formula & symmetry & system & theory & remark & result \\
\hline
Ga1.75Sb0.25O3 & C2/m & random alloy & DFT-r2SCAN & The cell didn't keep the structure that is given, since its atoms moved up to 1.1 Å from their sites, so its values are those of a distorted form & mean lengths of the given structures bonds (Ga–O) 1.96 Å; mean lengths of the given structures bonds (Sb–O) 2.24 Å \\
CsPdS$_2$O$_8$ & No. 2 & - & DFT-r2SCAN & - & energy of formation -1.35 eV per atom \\